- Hf2 S4 Te2 Zr1 (C2/m, monoclinic): PBE+D3(BJ) unit-cell volume 449.7 Å³, number of atoms in the cell 18, volume per atom 24.98 Å³
- Li5 Na1 P2 (R-3m, rhombohedral): LAK unit-cell volume (hexagonal axes) 334.1 Å³, number of formula units Z 3
- As1 P1 S4 Sc6 (C2/m, monoclinic): PET-MAD-S 1.6 (machine-learned potential) unit-cell volume 440.6 Å³, number of atoms in the cell 24
- ordered Cd0.5Zn0.5S (P3m1, trigonal): PBEsol+D3 unit-cell volume (4 atoms) 84.94 Å³
- N1 Sn3 Zr5 (P63/mcm, hexagonal): r²SCAN unit-cell volume 357.7 Å³, number of formula units Z 2
- As1 Mg2 P7 (P1, triclinic): r²SCAN unit-cell volume 200.9 Å³, number of formula units Z 1
- demicheleite-(Br) (BiSBr) (Pnma): vdW-DF3-opt2 unit-cell volume 325.3 Å³, number of formula units Z 4
- Sr2Cd2P3 (C2/m): PBEsol unit-cell volume 663.0 Å³, number of atoms in the cell 28